DFT results

- Mn₂As (dimanganese arsenide) [R3̄m, no. 166]: r2SCAN unit-cell volume (hexagonal axes) 293.8 Å³, number of atoms in the cell 18
- In₃Ga₃Al₂P₂As₆ [C2, no. 5]: PET-OMat-S (machine-learned potential) unit-cell volume (32 atoms) 798.8 Å³